Calculated properties

Within r²SCAN, LaAuAsF [P4/nmm] is found to have a solar absorptance of an opaque sample of 59 %, a luminous transmittance T_lum for a 10 nm thin film of 24 %, an energy width ΔE of the hyperbolic window of 0.00 eV and an interband ε2 averaged over 800–2500 nm of 3.1.